Simulation summary

At the DFT (r2SCAN) level, Ca2Pt3GaAl4 in P-4m2 shows a mean Bader basin volume (Ca) of 13.6 Å³, a mean Bader basin volume (Pt) of 35.1 Å³, a mean Bader basin volume (Ga) of 22.4 Å³ and a mean Bader basin volume (Al) of 8.3 Å³.

According to DFT (r2SCAN), K2CdSiO4 in I-4 has a density of 3.73 g/cm³ and a cohesive energy of 4.55 eV/atom.